Computed values

Compound, Space group, System, Theory, Peak figure of merit with holes at 600 K for the lattice scaled from 300 K
Zn2TeS, I-42d, "temperature: 600, bands: hse06, carriers: holes, doping: 19", "derived from AMSET without the carriers' screening of phonons (r2SCAN's bands fitted to HSE06's, with spin-orbit coupling), and from the phonons' Boltzmann equation (r2SCAN+rVV10)", 0.088